Calculated properties

When CuAlTe2 (I-42d) (-1.6% biaxial strain in the (001) plane) is calculated with PBEsol+D3, the lowest zone-centre optic mode frequency (negative when imaginary) is 49.19 cm⁻¹.